monoclinic NpPS (space group Cm) / r²SCAN / Fermi-level density of states 0.17 per eV per atom
Co3GaGe2 (space group P6/mmm) / r²SCAN / Fermi-level density of states 0.34 per eV per atom
Ca4InGe3 (space group Pmm2) / r²SCAN / Fermi-level density of states 0.20 per eV per atom
orthorhombic Ca3ScSe4 (space group Cmmm) / r²SCAN / Fermi-level density of states 0.31 per eV per atom
orthorhombic Ca3Ru (space group Cmcm) / r²SCAN+rVV10 / Fermi-level density of states 0.56 per eV per atom
orthorhombic Ba2Pd3P3 (space group Immm) / r²SCAN / Fermi-level density of states 0.32 per eV per atom
tetragonal HfTe (space group I41md) / r²SCAN / Fermi-level density of states 0.050 per eV per atom
tetragonal NiRh3Ga2 (space group P4/mmm) / r²SCAN / Fermi-level density of states 0.43 per eV per atom